r2SCAN gives AgGeTeO6 in C2/c, No. 15 an energy above hull (E_hull) of 7 meV per atom, an E_coh of 3.98 eV/atom, a calculated density of 6.23 g/cm³ and a formation energy with SOC of -1.074 eV/atom.
r2SCAN gives K2La2O(BO3)2 in P21/c, No. 14 an energy above hull (E_hull) of 0.0 meV per atom, an E_coh of 6.22 eV/atom and a calculated density of 4.41 g/cm³.
r2SCAN gives Ca2Si5N8 in P21, No. 4 an energy above hull (E_hull) of 25 meV per atom, an E_coh of 5.77 eV/atom and a calculated density of 3.14 g/cm³.
r²SCAN+U predicts that V3O4F2 in Pc has an energy above hull (E_hull) of 7 meV per atom and a calculated density of 4.43 g/cm³.
r²SCAN+rVV10 predicts that Ba3GaAs3 in Cmce, No. 64 has an energy above hull (E_hull) of 0.0 meV per atom, an E_coh of 3.94 eV/atom and a calculated density of 5.17 g/cm³. Experimentally, Ba3GaAs3 (orthorhombic) has a density of 5.17 g/cm³ (200 K, calculated from X-ray cell).
r²SCAN+U predicts that Ba2CoTeO6 in C2/m, No. 12 has an energy above hull (E_hull) of 0.0 meV per atom, a calculated density of 6.63 g/cm³ and a formation energy with SOC of -2.214 eV/atom.
r²SCAN+rVV10 predicts that CsRbPaBr6 in P-31c, No. 163 has an energy above hull (E_hull) of 66 meV per atom, an E_coh of 3.79 eV/atom, a calculated density of 4.07 g/cm³ and a formation energy with SOC of -1.860 eV/atom.
r²SCAN+rVV10 gives γ-NaAsSe2 in Pc, No. 7 an energy above hull (E_hull) of 0.0 meV per atom, an E_coh of 3.04 eV/atom and a calculated density of 4.16 g/cm³.